Computed values

Zr2PbBaO6 in Pm, no. 6
functional: PBEsol
unit cell volume: 146.3 Å³
number of atoms in the cell: 10

Zn3LiRu2Zr6 in I4mm, no. 107
functional: PET-OMAD-S (machine-learned potential)
unit cell volume (24 atoms): 421.0 Å³

Be16Hg15MgTe32 in I-4, no. 82
functional: HSEsol
unit cell volume: 3468 Å³
number of formula units Z: 2
volume per atom: 27.09 Å³

L10 CuNi in P4/mmm, no. 123
functional: MS2
unit cell volume: 21.50 Å³
number of atoms in the cell: 2

InSc3N4 in Pm-3m, no. 221
functional: LAK
unit cell volume: 96.18 Å³
number of formula units Z: 1

CuPtTi2 in P4mm, no. 99
functional: PBEsol
unit cell volume: 58.57 Å³
number of atoms in the cell: 4

CoRh2Sr2 in Immm, no. 71
functional: PET-OMat-S (machine-learned potential)
unit cell volume: 222.4 Å³
number of formula units Z: 2
volume per atom: 22.24 Å³

ScBaLiP2 in I-4m2, no. 119
functional: LDA
unit cell volume: 220.5 Å³
number of formula units Z: 2
volume per atom: 22.05 Å³

Ga2Y2ICl7 in P1, no. 1
functional: r2SCAN+rVV10
unit cell volume (12 atoms): 378.8 Å³
volume per atom: 31.57 Å³

ScIrH6 in R-3m
functional: r²SCAN
unit cell volume (hexagonal axes, 24 atoms): 179.3 Å³
volume per atom: 7.470 Å³

PdCu2Te in I4/mmm
functional: r²SCAN
unit cell volume: 300.0 Å³
number of formula units Z: 4
volume per atom: 18.75 Å³

Ca3PCl3 in Pm-3m, no. 221
functional: r²SCAN
unit cell volume: 183.4 Å³
number of atoms in the cell: 7